Computed values

cubic Cs7NaSi8 (Pa-3) / r²SCAN / energy above hull (E_hull) 0.0 meV per atom / cohesive energy Ec 2.87 eV atom⁻¹ / volumetric mass density 3.14 g/cc
trigonal PaTi2O6 (P-31m) / r²SCAN / energy above hull (E_hull) 14 meV per atom / cohesive energy Ec 7.14 eV atom⁻¹ / volumetric mass density 6.49 g/cc / ΔHf (incl. SOC) -3.513 eV atom⁻¹
orthorhombic Mg2PaN3 (Immm) / r²SCAN / energy above hull (E_hull) 0.0 meV per atom / cohesive energy Ec 5.45 eV atom⁻¹ / volumetric mass density 7.13 g/cc / ΔHf (incl. SOC) -1.442 eV atom⁻¹
tetragonal La2PdO2 (I4/mmm) / r²SCAN / energy above hull (E_hull) 89 meV per atom / cohesive energy Ec 6.19 eV atom⁻¹ / volumetric mass density 6.69 g/cc
GdOCl (P4/nmm) / r²SCAN / energy above hull (E_hull) 0.0 meV per atom / cohesive energy Ec 6.10 eV atom⁻¹ / volumetric mass density 6.62 g/cc
triclinic Fe9Ti7O24 (P1) / r2SCAN+U / energy above hull (E_hull) 15 meV per atom / volumetric mass density 4.81 g/cc
triclinic C15H9Br2NO3 (P-1) / r2SCAN+rVV10 / energy above hull (E_hull) 410 meV per atom / cohesive energy Ec 5.13 eV atom⁻¹ / volumetric mass density 1.98 g/cc
BaPr2CuO5 (P4/mbm) / r2SCAN+U (remark: 4f levels left out) / energy above hull (E_hull) 0.0 meV per atom / volumetric mass density 6.95 g/cc / net magnetic moment excluding 4f moments 1 μB per formula unit
orthorhombic K2TlCaBr5 (Cmc21) / r2SCAN+rVV10 / energy above hull (E_hull) 65 meV per atom / cohesive energy Ec 3.35 eV atom⁻¹ / volumetric mass density 3.76 g/cc / ΔHf (incl. SOC) -1.792 eV atom⁻¹
tetragonal Na2AgPSe4 (I-4) / r2SCAN+rVV10 / energy above hull (E_hull) 35 meV per atom / cohesive energy Ec 3.10 eV atom⁻¹ / volumetric mass density 4.17 g/cc
monoclinic CsAgCuCl4 (P21/m) / r2SCAN+U+rVV10 / energy above hull (E_hull) 71 meV per atom / volumetric mass density 4.01 g/cc
tetragonal Cs2NaNbOF5 (I4mm) / r²SCAN / energy above hull (E_hull) 10 meV per atom / cohesive energy Ec 4.70 eV atom⁻¹ / volumetric mass density 4.67 g/cc
triclinic C18H30O2 (P-1) / r2SCAN+rVV10 / energy above hull (E_hull) 109 meV per atom / cohesive energy Ec 4.48 eV atom⁻¹ / volumetric mass density 1.19 g/cc
orthorhombic KLiPuSe3 (Cmcm) / r2SCAN+rVV10 / energy above hull (E_hull) 17 meV per atom / cohesive energy Ec 3.96 eV atom⁻¹ / volumetric mass density 5.48 g/cc / ΔHf (incl. SOC) -1.580 eV atom⁻¹
trigonal MoSeS (P-3m1) / r2SCAN+rVV10 / energy above hull (E_hull) 10 meV per atom / cohesive energy Ec 4.79 eV atom⁻¹ / volumetric mass density 5.93 g/cc
monoclinic Na2Cu2(P2O7)F2 (C2/c) / r2SCAN+U / energy above hull (E_hull) 0.0 meV per atom / volumetric mass density 3.67 g/cc